When the (10-13) surface of TaBeB in P63/mmc is calculated with r2SCAN meta-GGA, the surface energy is 3.67 J/m².
When the Ca2MgCu2 (11-3) surface in C2/c is calculated with r2SCAN meta-GGA, the surface energy is 0.79 J/m².
When the PrSmAl2O6 (02-21) surface in R32 is calculated with r2SCAN meta-GGA, the surface energy is 1.68 J/m².
When the Zn2SeS (01-18) surface in R3m is calculated with r2SCAN+rVV10, the surface energy is 0.60 J/m².
When the (100) surface of CaIrSn2 in Cmcm (ending in CaIrSn2 over CaIrSn2) is calculated with r2SCAN meta-GGA, the surface energy is 1.12 J/m².
We ran r2SCAN meta-GGA on the monoclinic Li2TiO3 (001) surface (terminated by half a layer of Li over 3 O) and found that its surface energy is 1.05 J/m².
When the HfZrTaW3 (11-26) surface in R3m is calculated with r2SCAN meta-GGA, the surface energy is 3.09 J/m².
We ran DFT (PBEsol) on the AgCu9 (010) surface in C2/m (film thickness 5.4 Å) and found that its surface energy is 1.71 J/m².
When the Ti2CrPt (101) surface in P4/mmm (terminated by half a layer of Cr over Ti) is calculated with r2SCAN meta-GGA, the surface energy is 2.15 J/m².
We ran r2SCAN+rVV10 on the Ag2GeTe2S (110) surface in Cmc21 (terminated by GeTeS over Ag) and found that its surface energy is 0.34 J/m².
We ran HISS on the RbCaBrI2 (010) surface in P21/m (film thickness 6.9 Å) (remark: doubtful: it includes the strain energy of another functional's geometry) and found that its surface energy is 0.20 J/m².
We ran r2SCAN meta-GGA on the Sr2CoZnN (001) surface in P4/mmm (terminated by half a layer of CoZn over Sr2N) and found that its surface energy is 1.03 J/m².
We ran r2SCAN meta-GGA on the GaAlP2 (112) surface in P-4m2 and found that its surface energy is 0.98 J/m².
When the (-131) surface of Pr2Mn3Sb4S12 in P-1 (ending in S over PrSb) is calculated with r2SCAN meta-GGA, the surface energy is 0.32 J/m².
When the Ru5Rh7 (201) surface in Cmmm is calculated with RPBE, the surface energy is 2.03 J/m².
When the Ta5B6 (010) surface in Cmmm (terminated by B over Ta, Ta, B and B) is calculated with r2SCAN meta-GGA, the surface energy is 3.26 J/m².